## CsK2CeBr8 (P2/m)
r2SCAN+rVV10 results
ε_2^inter(0.5 eV): 0.14
ε_2^inter(0.75 eV): 0.05
ε_2^inter(1 eV): 0.02
ε_2^inter(1.25 eV): 0.01
ε_2^inter(1.5 eV): 0.04
ε_2^inter(2 eV): 1.9

## SrAuScS3 (P21/m)
DFT-r2SCAN results
ε_2^inter(3 eV): 3.5
ε_2^inter(5 eV): 8.6

## Ag3Sc2GeSe6 (C2/m)
DFT-r2SCAN results
ε_2^inter(0.5 eV): 5.7
ε_2^inter(0.75 eV): 9.2
ε_2^inter(1 eV): 7.1
ε_2^inter(1.25 eV): 5.5
ε_2^inter(1.5 eV): 4.1
ε_2^inter(2 eV): 5.8

## RhAuSe₄ (C2/m, No. 12)
DFT-r2SCAN results
ε_2^inter(0.5 eV): 14
ε_2^inter(0.75 eV): 20
ε_2^inter(1 eV): 29
ε_2^inter(1.25 eV): 34
ε_2^inter(1.5 eV): 34
ε_2^inter(2 eV): 27

## Sn₂Mg₅Ca (Immm, No. 71)
DFT-r2SCAN results
ε_2^inter(3 eV): 17
ε_2^inter(5 eV): 3.0

## CrMo₂W (P4/mmm, No. 123)
DFT-r2SCAN results
ε_2^inter(0.5 eV): 70
ε_2^inter(0.75 eV): 101
ε_2^inter(1 eV): 50
ε_2^inter(1.25 eV): 35
ε_2^inter(1.5 eV): 30
ε_2^inter(2 eV): 30

## SnAgMg₂ (P2₁/m, No. 11)
DFT-r2SCAN results
ε_2^inter(0.5 eV): 68
ε_2^inter(0.75 eV): 52
ε_2^inter(1 eV): 34
ε_2^inter(1.25 eV): 25
ε_2^inter(1.5 eV): 23
ε_2^inter(2 eV): 23

## GaZn₃ (Pm-3m, No. 221)
DFT-r2SCAN results
ε_2^inter(3 eV): 7.8
ε_2^inter(5 eV): 1.5

## Al₃Zn₄CuY₂ (P-4m2, No. 115)
DFT-r2SCAN results
ε_2^inter(3 eV): 16
ε_2^inter(5 eV): 7.8

## Au₉AgPt₂ (P4/mmm, No. 123)
DFT-r2SCAN results
ε_2^inter(3 eV): 8.5
ε_2^inter(5 eV): 5.3

## Rh₇Te (Fm-3m, No. 225)
DFT-r2SCAN results
ε_2^inter(3 eV): 16
ε_2^inter(5 eV): 7.9

## Zn₁₇Y₂ (R-3m, No. 166)
DFT-r2SCAN results
ε_2^inter(0.5 eV): 92
ε_2^inter(0.75 eV): 65
ε_2^inter(1 eV): 42
ε_2^inter(1.25 eV): 29
ε_2^inter(1.5 eV): 28
ε_2^inter(2 eV): 28

## Sn₅Sb₄Se (I4/mmm, No. 139)
r2SCAN+rVV10 results
ε_2^inter(0.5 eV): 102
ε_2^inter(0.75 eV): 57
ε_2^inter(1 eV): 44
ε_2^inter(1.25 eV): 49
ε_2^inter(1.5 eV): 46
ε_2^inter(2 eV): 27

## Ni₇SiAs₂P₂ (I4/mmm, No. 139)
DFT-r2SCAN results
ε_2^inter(3 eV): 12
ε_2^inter(5 eV): 6.3

## Al₃Ga₄AgSr₂ (P-4m2, No. 115)
DFT-r2SCAN results
ε_2^inter(0.5 eV): 41
ε_2^inter(0.75 eV): 24
ε_2^inter(1 eV): 28
ε_2^inter(1.25 eV): 19
ε_2^inter(1.5 eV): 23
ε_2^inter(2 eV): 19

## GaAu₅Mg₂ (I4/mmm, No. 139)
DFT-r2SCAN results
ε_2^inter(3 eV): 8.0
ε_2^inter(5 eV): 4.0

## La₂SrTe₃ (Immm, No. 71)
r2SCAN+rVV10 results
ε_2^inter(3 eV): 1.9
ε_2^inter(5 eV): 8.4

## Al₇Zn₂ (P-31m, No. 162)
DFT-r2SCAN results
ε_2^inter(0.5 eV): 67
ε_2^inter(0.75 eV): 78
ε_2^inter(1 eV): 47
ε_2^inter(1.25 eV): 27
ε_2^inter(1.5 eV): 25
ε_2^inter(2 eV): 30

## AgTi₂ (I4/mmm, No. 139)
DFT-r2SCAN results
ε_2^inter(3 eV): 12
ε_2^inter(5 eV): 5.6

## Cu₄RbSe₃ (P4/mmm, No. 123)
DFT-r2SCAN results
ε_2^inter(0.5 eV): 10
ε_2^inter(0.75 eV): 2.7
ε_2^inter(1 eV): 2.3
ε_2^inter(1.25 eV): 1.6
ε_2^inter(1.5 eV): 1.6
ε_2^inter(2 eV): 1.8

## Nb6RhPd (I4/mmm)
DFT-r2SCAN results
ε_2^inter(3 eV): 18
ε_2^inter(5 eV): 14

## Ti₃Hf₂Si₄ (P2₁/c, No. 14)
DFT-r2SCAN results
ε_2^inter(3 eV): 14
ε_2^inter(5 eV): 11

## PtCo₂Te₄ (Fd-3m, No. 227)
DFT-r2SCAN results
ε_2^inter(3 eV): 15
ε_2^inter(5 eV): 5.5

## AuRh₃Sc₄ (P4/mmm, No. 123)
DFT-r2SCAN results
ε_2^inter(3 eV): 6.5
ε_2^inter(5 eV): 12

## CaNi3Ge2 (P63/mmc)
DFT-r2SCAN results
ε_2^inter(0.5 eV): 31
ε_2^inter(0.75 eV): 16
ε_2^inter(1 eV): 16
ε_2^inter(1.25 eV): 14
ε_2^inter(1.5 eV): 13
ε_2^inter(2 eV): 11

## ZnCrY₂C (P4/mmm, No. 123)
DFT-r2SCAN results
ε_2^inter(3 eV): 11
ε_2^inter(5 eV): 5.7

## Bi₄AgPt₃Ba₂ (P-4m2, No. 115)
r2SCAN+rVV10 results
ε_2^inter(0.5 eV): 57
ε_2^inter(0.75 eV): 37
ε_2^inter(1 eV): 24
ε_2^inter(1.25 eV): 22
ε_2^inter(1.5 eV): 19
ε_2^inter(2 eV): 10

## Ti₆N₅ (C2/m, No. 12)
DFT-r2SCAN results
ε_2^inter(0.5 eV): 78
ε_2^inter(0.75 eV): 60
ε_2^inter(1 eV): 55
ε_2^inter(1.25 eV): 52
ε_2^inter(1.5 eV): 38
ε_2^inter(2 eV): 19

## In₂Au₈Ge (Immm, No. 71)
DFT-r2SCAN results
ε_2^inter(3 eV): 9.1
ε_2^inter(5 eV): 4.9

## ZnCuPdRh (F-43m, No. 216)
DFT-r2SCAN results
ε_2^inter(0.5 eV): 66
ε_2^inter(0.75 eV): 32
ε_2^inter(1 eV): 29
ε_2^inter(1.25 eV): 25
ε_2^inter(1.5 eV): 24
ε_2^inter(2 eV): 19

## MnLaSi (P4/nmm, No. 129)
DFT-r2SCAN results
ε_2^inter(0.5 eV): 26
ε_2^inter(0.75 eV): 29
ε_2^inter(1 eV): 30
ε_2^inter(1.25 eV): 20
ε_2^inter(1.5 eV): 18
ε_2^inter(2 eV): 19

## InAgCoLa₂ (P4/mmm, No. 123)
DFT-r2SCAN results
ε_2^inter(0.5 eV): 92
ε_2^inter(0.75 eV): 61
ε_2^inter(1 eV): 31
ε_2^inter(1.25 eV): 21
ε_2^inter(1.5 eV): 16
ε_2^inter(2 eV): 13